When CsCl-type NpTe is calculated with r²SCAN+rVV10, the ε′(633 nm) is 7.4 and the imaginary relative permittivity (2nk) at 633 nm is 7.1. When Cl3H2Zr (P63/mmc) is calculated with r²SCAN+rVV10, the ε′(633 nm) is 1.8 and the imaginary relative permittivity (2nk) at 633 nm is 0.14. We ran DFT (r2SCAN) on Al2Si2Sr (Pnma) and found that its ε′(633 nm) is 27 and its imaginary relative permittivity (2nk) at 633 nm is 19. When CoPd (Pmma) is calculated with DFT (r2SCAN), the ε′(633 nm) is -11 and the imaginary relative permittivity (2nk) at 633 nm is 25. We ran r²SCAN+rVV10 on Hg2GeSe (Pmn21) and found that its ε′(633 nm) is 8.1 and its imaginary relative permittivity (2nk) at 633 nm is 20. We ran DFT (r2SCAN) on CaInMg (P63/mmc) and found that its ε′(633 nm) is -9.5 and its imaginary relative permittivity (2nk) at 633 nm is 16. When B2CoIr2Lu (Cmmm) is calculated with DFT (r2SCAN), the ε′(633 nm) is 3.1 and the imaginary relative permittivity (2nk) at 633 nm is 22. When AlRh5Ti4 (P4/mmm) is calculated with DFT (r2SCAN), the ε′(633 nm) is 1.4 and the imaginary relative permittivity (2nk) at 633 nm is 20. We ran DFT (r2SCAN) on Al8Ir2Si (C2/m) and found that its ε′(633 nm) is 15 and its imaginary relative permittivity (2nk) at 633 nm is 23. When LaMgBi2 (P4/mmm) is calculated with r²SCAN+rVV10, the ε′(633 nm) is -2.9 and the imaginary relative permittivity (2nk) at 633 nm is 7.2. When CoNi5Pt2 (I4/mmm) is calculated with DFT (r2SCAN), the ε′(633 nm) is -17 and the imaginary relative permittivity (2nk) at 633 nm is 21. When InIr3Ti2 (P4/mmm) is calculated with DFT (r2SCAN), the ε′(633 nm) is 11 and the imaginary relative permittivity (2nk) at 633 nm is 23.